Computed values

[r2SCAN+U] triclinic FeV(PO4)2(OH)2 [P-1, no. 2]: energy above hull (E_hull) = 33 meV per atom, crystal density = 3.37 g/cm^3
[r2SCAN+rVV10] K3CmBr6 [P21/c]: energy above hull (E_hull) = 31 meV per atom, atomisation energy per atom = 3.60 eV per atom, crystal density = 3.98 g/cm^3, total magnetic moment = 7 μB per formula unit, ΔEf with SOC = -2.010 eV per atom
[r2SCAN+U] K3NaPu2O9 [P-3m1]: energy above hull (E_hull) = 70 meV per atom, crystal density = 5.60 g/cm^3
[r2SCAN+rVV10] monoclinic Sn2IBr3 [C2/m, no. 12]: energy above hull (E_hull) = 34 meV per atom, atomisation energy per atom = 2.87 eV per atom, crystal density = 4.81 g/cm^3, ΔEf with SOC = -0.712 eV per atom
[r2SCAN meta-GGA] Ca2La2MgTi3O12 [P21/c]: energy above hull (E_hull) = 23 meV per atom, atomisation energy per atom = 6.58 eV per atom, crystal density = 5.10 g/cm^3
[r2SCAN meta-GGA] monoclinic LaBiO2S [P2_1/m, no. 11]: energy above hull (E_hull) = 43 meV per atom, atomisation energy per atom = 5.20 eV per atom, crystal density = 6.72 g/cm^3, ΔEf with SOC = -2.138 eV per atom
[r2SCAN+rVV10] monoclinic Pt(NH3)2(OH)Cl·H2O [P2_1/c, no. 14]: energy above hull (E_hull) = 62 meV per atom, atomisation energy per atom = 3.60 eV per atom, crystal density = 3.48 g/cm^3, ΔEf with SOC = -0.679 eV per atom
[r2SCAN+rVV10] trigonal Sn2GeI6 [P-31m, no. 162]: energy above hull (E_hull) = 5 meV per atom, atomisation energy per atom = 2.64 eV per atom, crystal density = 5.06 g/cm^3, ΔEf with SOC = -0.429 eV per atom